DFT results

Hf4C2Te (R-3m) / r²SCAN / intraband plasma frequency: 3.11 eV / root mean square (RMS) electron velocity on the Fermi surface: 3.62 ×10⁵ m/s / figure of merit ρ<sub>0λ</sub>: 20.5 ×10⁻¹⁶ Ω m² / plasma frequency along the direction where it is lowest: 1.98 eV / highest plasma frequency ω<sub>p</sub> in any direction: 3.54 eV / product of resistivity and electron mean free path along the most favourable axis: 17.1 ×10⁻¹⁶ Ω m²
Cu1 Sc1 Zn1 (Amm2, No. 38) / r²SCAN / intraband plasma frequency: 3.49 eV / root mean square (RMS) electron velocity on the Fermi surface: 3.46 ×10⁵ m/s / figure of merit ρ<sub>0λ</sub>: 15.0 ×10⁻¹⁶ Ω m² / plasma frequency along the direction where it is lowest: 2.42 eV / highest plasma frequency ω<sub>p</sub> in any direction: 3.97 eV / product of resistivity and electron mean free path along the most favourable axis: 12.1 ×10⁻¹⁶ Ω m²
Al5 Ni4 V1 (P4/mmm, No. 123) / r²SCAN / intraband plasma frequency: 4.09 eV / root mean square (RMS) electron velocity on the Fermi surface: 4.83 ×10⁵ m/s / figure of merit ρ<sub>0λ</sub>: 14.6 ×10⁻¹⁶ Ω m² / plasma frequency along the direction where it is lowest: 2.77 eV / highest plasma frequency ω<sub>p</sub> in any direction: 4.61 eV / product of resistivity and electron mean free path along the most favourable axis: 11.6 ×10⁻¹⁶ Ω m²
Pt12Ga3Sn (P4/mmm) / r²SCAN / intraband plasma frequency: 2.83 eV / root mean square (RMS) electron velocity on the Fermi surface: 2.93 ×10⁵ m/s / figure of merit ρ<sub>0λ</sub>: 19.2 ×10⁻¹⁶ Ω m² / plasma frequency along the direction where it is lowest: 2.50 eV / highest plasma frequency ω<sub>p</sub> in any direction: 2.98 eV / product of resistivity and electron mean free path along the most favourable axis: 17.2 ×10⁻¹⁶ Ω m²